Simulation summary

ordered Sb₂Se₂.₂₅S₀.₇₅ in P1̄, #2, Se vacancy, 2i site at (0.02, 0.31, 0.79), under the growth conditions most favorable for the defect; r²SCAN+rVV10 with HSE06 band edges (remark: further charges may be stable); energy of formation for net charge +2 with the electron chemical potential at the VBM: -0.61 eV; energy of formation for net charge 0 with the electron chemical potential at the VBM: 1.01 eV